Simulation summary

Hf6ZrAl (space group Amm2) by r2SCAN meta-GGA → density of electronic states at εF 0.90 per eV per atom